Calculated properties

Formula & Space group & System & Functional & Energy of cleavage [J m-2] \\
\hline
W2ReS6 & Cm & sheet, 2 layers & optB88-vdW & 0.54 \\
trigonal MoSSe & P3m1 & nanosheet, number of layers: 4 & PBE+D3(BJ) & 0.56 \\
Nb3Br8 & R-3m & sheet, 3 layers & PET-OMat-S+D3(BJ) (machine-learned potential) & 0.27 \\
CdCl2 & R-3m & sheet, 2 layers & revPBE+D3(BJ) & 0.29 \\